DFT results

Compound; Symmetry; Case; Theory; Remark; Result
TaNbC₂; P3̄m1; under 4 GPa pressure; r²SCAN; doubtful; DOS near EF (about ±0.2 eV) 0.458 states/eV per atom
Sc₂ZrGaC; P4/mmm; fixed Sc₂TiGaC cell; r²SCAN; -; DOS near EF (about ±0.2 eV) 0.352 states/eV per atom
Sr₂NiSi₃; Pmm2; -; MS-PBEl; -; DOS near EF (about ±0.2 eV) 0.355 states/eV per atom
YTaAs; I4/mmm; (001) biaxial strain, ε = +0.75%; HSEsol; doubtful: the k-mesh, or the interpolation on it, may be too coarse; DOS near EF (about ±0.2 eV) 0.500 states/eV per atom
Ta₂Mo₄C₃; C2/m; ordering with C2/m symmetry, 44% of pairs unlike; GGA-PBEsol; -; "DOS near EF (about ±0.2 eV) 0.435 states/eV per atom; energy difference ΔE with respect to the C2/m arrangement having 50% dissimilar-atom pairs 16.01 meV per atom"
WSnSe₄; Cm; -; vdW-DF3-opt2; -; DOS near EF (about ±0.2 eV) 0.395 states/eV per atom
PdSiTe; F4̄3m; fixed PdGeTe cell; GGA-PBEsol; -; "DOS near EF (about ±0.2 eV) 0.235 states/eV per atom; mean carrier speed at the Fermi energy 4.844 10⁵ m/s; directionally averaged bare plasma frequency 2.332 eV; orientation-averaged ρλ product 48.33 10⁻¹⁶ Ω m²"
CuAl₃; R3̄m; -; DFT-LDA; -; DOS near EF (about ±0.2 eV) 0.365 states/eV per atom
Sc₅N₄; R3̄m; -; rev-vdW-DF2; -; DOS near EF (about ±0.2 eV) 0.293 states/eV per atom
TaNiSi4; R-3m; -; SCAN+rVV10; -; DOS near EF (about ±0.2 eV) 0.408 states/eV per atom
Co₄HfTaSi₄; Cmmm; -; r2SCAN+rVV10; -; DOS near EF (about ±0.2 eV) 0.396 states/eV per atom
Co₂Ag₃Al₃; P4/mmm; -; r2SCAN+rVV10; -; "DOS near EF (about ±0.2 eV) 0.361 states/eV per atom; spin polarisation near the Fermi level -17.59 %; maximum local spin moment 1.209 Bohr magnetons"